{"compound": "MgPtAgGa", "space_group": "F-43m", "method": "PBEsol", "volume of the conventional unit cell (16 atoms) [Å³]": 254.0}
{"compound": "AgAlP2S6", "space_group": "C2", "method": "rev-vdW-DF2", "volume of the conventional unit cell [Å³]": 406.4, "number of formula units Z": 2}
{"compound": "Na2TaNbO6", "space_group": "Fm-3m", "method": "MACE-MPA-0 (machine-learned potential)", "volume of the conventional unit cell [Å³]": 510.1, "number of formula units Z": 4}
{"compound": "AuPd4Sb", "space_group": "R-3m", "method": "r2SCAN+SOC", "volume of the conventional unit cell (hexagonal axes) [Å³]": 343.1, "number of atoms in the cell": 18}
{"compound": "Ga5N4Sb", "space_group": "R3m", "method": "PET-MAD-S 1.6 (machine-learned potential)", "volume of the conventional unit cell (hexagonal axes, 30 atoms) [Å³]": 434.8}
{"compound": "GaB3P4", "space_group": "P-43m", "method": "MACE-MPA-0 (machine-learned potential)", "volume of the conventional unit cell [Å³]": 107.7, "number of atoms in the cell": 8}
{"compound": "Zr2MoAu", "space_group": "Fm-3m", "method": "MS-PBEl", "volume of the conventional unit cell (Z = 4) [Å³]": 303.3}
{"compound": "FeCoPtNi", "space_group": "Pmmm", "method": "PBEsol", "volume of the conventional unit cell [Å³]": 47.97, "number of formula units Z": 1}
{"compound": "Pt3Pb3Bi4", "space_group": "P4/m", "method": "r2SCAN", "volume of the conventional unit cell (40 atoms) [Å³]": 1053}
{"compound": "copper(II) sulfide", "space_group": "P6_3mc", "method": "rev-vdW-DF2", "volume of the conventional unit cell (Z = 2) [Å³]": 69.53, "volume per atom [Å³]": 17.38}
{"compound": "Y2ScNbO7", "space_group": "Cm", "method": "PBE", "volume of the conventional unit cell (22 atoms) [Å³]": 353.5}
{"compound": "Mn3Sn", "space_group": "P6_3/mmc", "method": "PBEsol", "volume of the conventional unit cell [Å³]": 106.0, "number of atoms in the cell": 8}